With r2SCAN+rVV10, we obtain for Ac2BiI2 (space group R-3m, No. 166) an energy above hull of 4 meV/atom, a cohesive energy of 4.13 eV/atom, a states at Fermi level of 0.34 per eV per atom, an unenhanced Sommerfeld coefficient of 4.00 mJ/(mol K²), a density of 7.00 g/cm³ and a formation energy with spin-orbit coupling of -1.485 eV/atom.
With r2SCAN, we obtain for ScAgGa6 (space group Cmmm, No. 65) an energy above hull of 127 meV/atom, a cohesive energy of 3.12 eV/atom, a states at Fermi level of 0.38 per eV per atom, an unenhanced Sommerfeld coefficient of 7.12 mJ/(mol K²) and a density of 6.66 g/cm³.
With r2SCAN, we obtain for Hf6C4P (space group Cmcm, No. 63) an energy above hull of 0.0 meV/atom, a cohesive energy of 7.67 eV/atom, a states at Fermi level of 0.17 per eV per atom, an unenhanced Sommerfeld coefficient of 4.3 mJ/(mol K²), a density of 12.24 g/cm³ and a formation energy with spin-orbit coupling of -1.122 eV/atom.
With r2SCAN, we obtain for Ti4CAs2P (space group P-3m1, No. 164) an energy above hull of 61 meV/atom, a cohesive energy of 5.50 eV/atom, a states at Fermi level of 0.50 per eV per atom, an unenhanced Sommerfeld coefficient of 9.44 mJ/(mol K²) and a density of 5.42 g/cm³.
Calculations on Pt5Zn3 (space group Cmmm, No. 65) with r2SCAN yield an energy above hull of 1 meV/atom, a cohesive energy of 4.60 eV/atom, a states at Fermi level of 0.52 per eV per atom, an unenhanced Sommerfeld coefficient of 9.76 mJ/(mol K²), a density of 16.76 g/cm³ and a formation energy with spin-orbit coupling of -0.467 eV/atom.
Calculations on Ti2NiRu (space group P4/mmm, No. 123) with r2SCAN yield an energy above hull of 54 meV/atom, a cohesive energy of 5.64 eV/atom, a states at Fermi level of 0.55 per eV per atom, an unenhanced Sommerfeld coefficient of 5.24 mJ/(mol K²) and a density of 7.59 g/cm³.
With r2SCAN, we obtain for Ag6Zn6Sn (space group Immm, No. 71) an energy above hull of 43 meV/atom, a cohesive energy of 2.26 eV/atom, a states at Fermi level of 0.25 per eV per atom, an unenhanced Sommerfeld coefficient of 7.5 mJ/(mol K²), a density of 8.92 g/cm³ and a formation energy with spin-orbit coupling of -0.002 eV/atom.
Calculations on CrMnIr2 (space group P4/mmm) with r2SCAN yield an energy above hull of 0.0 meV/atom, a cohesive energy of 5.61 eV/atom, a states at Fermi level of 0.76 per eV per atom, an unenhanced Sommerfeld coefficient of 7.12 mJ/(mol K²), a density of 15.05 g/cm³ and a formation energy with spin-orbit coupling of -0.372 eV/atom.
With r2SCAN, we obtain for Ca3Au3Al8 (space group C2/m, No. 12) an energy above hull of 49 meV/atom, a cohesive energy of 3.75 eV/atom, a states at Fermi level of 0.27 per eV per atom, an unenhanced Sommerfeld coefficient of 9.1 mJ/(mol K²), a density of 5.66 g/cm³ and a formation energy with spin-orbit coupling of -0.534 eV/atom.
Calculations on Y2CoPt3Ge4 (space group P-4m2, No. 115) with r2SCAN yield an energy above hull of 13 meV/atom, a cohesive energy of 5.41 eV/atom, a states at Fermi level of 0.44 per eV per atom, an unenhanced Sommerfeld coefficient of 10.4 mJ/(mol K²), a density of 10.31 g/cm³ and a formation energy with spin-orbit coupling of -0.845 eV/atom.
Calculations on SnSbSe4 (space group C2/m, No. 12) with r2SCAN+rVV10 yield an energy above hull of 31 meV/atom, a cohesive energy of 3.16 eV/atom, a states at Fermi level of 0.32 per eV per atom, an unenhanced Sommerfeld coefficient of 4.56 mJ/(mol K²), a density of 5.84 g/cm³ and a formation energy with spin-orbit coupling of -0.306 eV/atom.
Calculations on Hf3Zr3AlSb2 (space group P-62m, No. 189) with r2SCAN yield an energy above hull of 95 meV/atom, a cohesive energy of 5.53 eV/atom, a states at Fermi level of 0.27 per eV per atom, an unenhanced Sommerfeld coefficient of 5.67 mJ/(mol K²), a density of 9.12 g/cm³ and a formation energy with spin-orbit coupling of -0.546 eV/atom.
Calculations on Ni2PtB (space group Cmcm, No. 63) with r2SCAN yield an energy above hull of 13 meV/atom, a cohesive energy of 5.54 eV/atom, a states at Fermi level of 0.48 per eV per atom, an unenhanced Sommerfeld coefficient of 4.52 mJ/(mol K²), a density of 12.86 g/cm³ and a formation energy with spin-orbit coupling of -0.234 eV/atom.
With r2SCAN, we obtain for Ba2MgAg2 (space group C2/m, No. 12) an energy above hull of 18 meV/atom, a cohesive energy of 2.52 eV/atom, a states at Fermi level of 0.65 per eV per atom, an unenhanced Sommerfeld coefficient of 7.65 mJ/(mol K²) and a density of 5.10 g/cm³.
Calculations on AgTe2Se (space group R3m) with r2SCAN+rVV10 yield an energy above hull of 98 meV/atom, a cohesive energy of 2.68 eV/atom, a states at Fermi level of 0.66 per eV per atom, an unenhanced Sommerfeld coefficient of 6.20 mJ/(mol K²), a density of 7.21 g/cm³ and a formation energy with spin-orbit coupling of 0.041 eV/atom.
Calculations on Rh2GaP (space group P21/c, No. 14) with r2SCAN yield an energy above hull of 17 meV/atom, a cohesive energy of 5.02 eV/atom, a states at Fermi level of 0.34 per eV per atom, an unenhanced Sommerfeld coefficient of 3.24 mJ/(mol K²) and a density of 8.80 g/cm³.
Calculations on BaAg4Si2 (space group Cmmm) with r2SCAN yield an energy above hull of 58 meV/atom, a cohesive energy of 3.43 eV/atom, a states at Fermi level of 0.40 per eV per atom, an unenhanced Sommerfeld coefficient of 6.65 mJ/(mol K²) and a density of 7.23 g/cm³.
Calculations on Pt3Cd (space group Cmmm, No. 65) with r2SCAN yield an energy above hull of 0.0 meV/atom, a cohesive energy of 4.77 eV/atom, a states at Fermi level of 0.80 per eV per atom, an unenhanced Sommerfeld coefficient of 7.56 mJ/(mol K²), a density of 18.1 g/cm³ and a formation energy with spin-orbit coupling of -0.217 eV/atom.
With r2SCAN, we obtain for Au12Zn3Al (space group P4/mmm, No. 123) an energy above hull of 43 meV/atom, a cohesive energy of 3.20 eV/atom, a states at Fermi level of 0.32 per eV per atom, an unenhanced Sommerfeld coefficient of 11.8 mJ/(mol K²), a density of 16.07 g/cm³ and a formation energy with spin-orbit coupling of -0.142 eV/atom.
Calculations on MgZn2-type ZrRu2 with r2SCAN yield an energy above hull of 80 meV/atom, a cohesive energy of 6.49 eV/atom, a states at Fermi level of 0.96 per eV per atom, an unenhanced Sommerfeld coefficient of 6.75 mJ/(mol K²) and a density of 9.93 g/cm³.
With r2SCAN, we obtain for ZrPtZn2 (space group Cmcm, No. 63) an energy above hull of 64 meV/atom, a cohesive energy of 4.22 eV/atom, a states at Fermi level of 0.60 per eV per atom, an unenhanced Sommerfeld coefficient of 5.68 mJ/(mol K²), a density of 10.47 g/cm³ and a formation energy with spin-orbit coupling of -0.641 eV/atom.
Calculations on Zr5GeSb2 (space group I4/mcm, No. 140) with r2SCAN yield an energy above hull of 1 meV/atom, a cohesive energy of 5.52 eV/atom, a states at Fermi level of 0.58 per eV per atom, an unenhanced Sommerfeld coefficient of 11.04 mJ/(mol K²), a density of 7.55 g/cm³ and a formation energy with spin-orbit coupling of -0.843 eV/atom.
With r2SCAN, we obtain for Hf10AgSb5 (space group I422) an energy above hull of 0.0 meV/atom, a cohesive energy of 5.45 eV/atom, a states at Fermi level of 0.50 per eV per atom, an unenhanced Sommerfeld coefficient of 18.7 mJ/(mol K²), a density of 12.24 g/cm³ and a formation energy with spin-orbit coupling of -0.496 eV/atom.
Calculations on Sr4Sn2Bi5 (space group P2/m) with r2SCAN+rVV10 yield an energy above hull of 54 meV/atom, a cohesive energy of 3.20 eV/atom, a states at Fermi level of 0.42 per eV per atom, an unenhanced Sommerfeld coefficient of 10.8 mJ/(mol K²), a density of 7.18 g/cm³ and a formation energy with spin-orbit coupling of -0.716 eV/atom.